Calculated properties

1. chromium tantalum oxide (CrTaO4) in P2/m, no. 10, temperature: 300: Boltzmann equation in the hybrid HSE06 avg. phonon linewidth/frequency (300 K, BTE, HSE06) 1.70 %, relative coherence contribution to the lattice thermal conductivity at 300 K (BTE, HSE06) 3.00 %
2. rubidium tin oxide (Rb2Sn2O3) in R-3m, no. 166: Boltzmann equation in the hybrid HSE06 avg. phonon linewidth/frequency (300 K, BTE, HSE06) 21.41 %
3. melilite-type K2CoV2O7, temperature: 300: Boltzmann equation in the hybrid HSE06 avg. phonon linewidth/frequency (300 K, BTE, HSE06) 5.78 %, relative coherence contribution to the lattice thermal conductivity at 300 K (BTE, HSE06) 37.18 %
4. barium silver tin sulfide (BaAg2SnS4) in I222, no. 23: Boltzmann equation in the hybrid HSE06 avg. phonon linewidth/frequency (300 K, BTE, HSE06) 10.22 %